Calculated properties

Within DFT (r2SCAN), Sc3Ru4Si (P4/mmm) is found to have a conventional cell volume (Z = 1) of 121.8 Å³.
Within PET-OMAD-S (machine-learned potential), RhAl (P213) is found to have a conventional cell volume (8 atoms) of 108.7 Å³.
iron(II,III) oxide (Cc) was studied in r2SCAN+U, where its conventional cell volume (56 atoms) equals 605.4 Å³.
InAl4NAs4 (R3m) was studied in PET-MAD-S 1.6 (machine-learned potential), where its conventional cell volume (hexagonal axes, Z = 3) equals 636.8 Å³.
Within DFT (r2SCAN), HoMnO3 (Pnma) is found to have a conventional cell volume of 222.8 Å³, a number of formula units Z of 4 and a volume per atom of 11.14 Å³.
Within DFT (r2SCAN), Cs2PbSi (I-42d) is found to have a conventional cell volume of 2768 Å³ and a number of atoms in the cell of 64.
Within PET-OMat-S+D3(BJ) (machine-learned potential), NbCoSn (F-43m) is found to have a conventional cell volume of 206.9 Å³, a number of formula units Z of 4 and a volume per atom of 17.24 Å³.
SnPtTe4 (C2/m) was studied in PBE+D3(BJ), where its conventional cell volume (12 atoms) equals 327.2 Å³.
Within DFT (r2SCAN), Ba4Hg3Tl (I4/mmm) is found to have a conventional cell volume (Z = 2) of 588.5 Å³.
In2SeS (R3m) was studied in hybrid DFT (HSE06), where its conventional cell volume (hexagonal axes) equals 367.2 Å³ and its number of atoms in the cell equals 12.
Tl4HClBr2 (P2/m) was studied in DFT (PBEsol), where its conventional cell volume equals 238.9 Å³ and its number of atoms in the cell equals 8.
Na3Ni3PtO8 (C2/m) was studied in r2SCAN+U, where its conventional cell volume (Z = 2) equals 324.9 Å³.
Within DFT (LDA), cubic Laves phase PuAl2 (remark: not the ground state) is found to have a conventional cell volume of 444.7 Å³ and a number of formula units Z of 8.
Within DFT (PBEsol), NbV3Pt6Zn2 (I4mm) is found to have a conventional cell volume (24 atoms) of 341.0 Å³.
Pb3Sc4O9 (R-3m) was studied in DFT (r2SCAN), where its conventional cell volume (hexagonal axes) equals 673.4 Å³, its number of atoms in the cell equals 48 and its volume per atom equals 14.03 Å³.
Within PET-MAD-S 1.6 (machine-learned potential), Mg4NbPd5 (P4/mmm) is found to have a conventional cell volume (10 atoms) of 157.9 Å³.